Calculated properties

Na3CmO4 in Fmmm, orthorhombic; r2SCAN meta-GGA; formation energy with spin-orbit coupling -2.152 eV/atom